SevenNet-0 (machine-learned potential) predicts that Re$_2$CoSn$_3$ [Cmmm, orthorhombic] (on the lattice of Mn2CoSn3) has a lowest optical phonon at the zone centre (negative if imaginary) of 19.07 cm⁻¹.